Computed values

We ran r2SCAN meta-GGA on the 121Sb nuclear gamma resonance (NGR) spectrum of Nb3Sb2Te5 (#217) and found that its isomer shift against InSb (Sb) is -0.96 mm/s, its quadrupole coupling (Sb) is -15.70 mm/s, its field gradient Vzz (Sb) is 35.8 ×10²¹ V/m² and its field gradient's asymmetry (Sb) is 0.00.

When Ru3VY2 (#194) is calculated with r2SCAN meta-GGA, the mean Bader basin volume (Y) is 14.5 Å³, the mean Bader basin volume (V) is 11.7 Å³ and the mean Bader basin volume (Ru) is 21.6 Å³.

We ran r2SCAN meta-GGA on AlGd2Ge2 (#15) and found that its elastic constant (C46) is -6.3 GPa.

When O3PrRh (#62) is calculated with r2SCAN meta-GGA, the nearest neighbours (Rh–O) is 2.05 Å and the nearest neighbours (Pr–O) is 2.35 Å.

When Al2Ni3Pt4 (#12) is calculated with r2SCAN meta-GGA, the net spin moment (with spin-orbit coupling) is 1.77 μB per formula unit.

We ran optPBE-vdW on FeTa6V (#65) and found that its density of states within about 0.4 eV of the Fermi level is 1.024 states/eV per atom, its spin polarisation near the Fermi level is 0.75 % and its largest spin moment on one atom is 0.342 μB.

When PrRu2Si2 (I4/mmm) is calculated with r2SCAN meta-GGA, the mean Bader basin volume (Pr) is 19.2 Å³, the mean Bader basin volume (Ru) is 19.4 Å³ and the mean Bader basin volume (Si) is 14.8 Å³.

When GaNb8 (#139) is calculated with rMS-RPBEl, the calculated band gap is 0.0 eV.

When Cr on Cu's site in La3CuSiSe7 (P63) (in the growth that favours it most) is calculated with r2SCAN+rVV10 with HSE06 band edges, the formation energy with Fermi level in mid gap is 0.69 eV.

When Ge2Nb2Y (#139) is calculated with r2SCAN meta-GGA, the plasma frequency is 4.00 eV, the rms Fermi velocity is 6.21 ×10⁵ m/s, the resistivity times mean free path is 20.8 ×10⁻¹⁶ Ω m², the lowest plasma frequency is 2.41 eV, the highest plasma frequency is 4.60 eV and the resistivity times mean free path along best axis is 16.8 ×10⁻¹⁶ Ω m².

We ran r2SCAN meta-GGA on In2IrLa6Rh (#148) and found that its field gradient Vzz (In) is -1.56 ×10²¹ V/m², its field gradient's asymmetry (In) is 0.00, its quadrupole coupling size (In) is 29.2 MHz and its highest NQR line (In) is 4.87 MHz.

We ran r2SCAN+D3(BJ) on gamma-O2Se and found that its calculated smallest direct gap is 4.291 eV.